First-principles data

TiTaWRh (space group F-43m) by r2SCAN meta-GGA => conventional cell volume (16 atoms) 251.8 Å³, volume per atom 15.74 Å³
Cd2AlPN4 (space group Pmn21) by HSE06 hybrid DFT => conventional cell volume 191.9 Å³, number of atoms in the cell 16